Simulation summary

formula & symmetry & system & theory & wavenumber of the lowest-lying optical phonon at the Brillouin zone centre (negative if imaginary) [cm^-1] \\
\hline
Zr$_3$Rh$_2$NiGa$_3$ & P-62m, hexagonal & - & PET-OMat-S (machine-learned potential) & 105.8 \\
Ge$_3$S$_4$Te$_2$ & P-3m1, trigonal & - & rVV10 & 17.76 \\
PtSe$_2$ & R-3m, rhombohedral & - & r2SCAN+rVV10 & 177.6 \\
TiO & P-62m, hexagonal & - & GFN1-xTB (tight binding) & 179.6 \\
MgSnO3 & P21/m & +3% biaxial strain in the (001) plane, other dimensions held & HSE06+D3(BJ) & 78.60 \\
NaCuC$_2$ & P4/mmm, tetragonal & uniaxially strained by +0.5% along [100] & DFT (r2SCAN) & 98.47 \\
Ir$_2$MnAl & P4/mmm, tetragonal & - & DFT (PBEsol) & 110.4 \\
TiHf$_3$Mo$_2$C$_3$ & P3m1, trigonal & - & MACE-MPA-0 (machine-learned potential) & 23.50 \\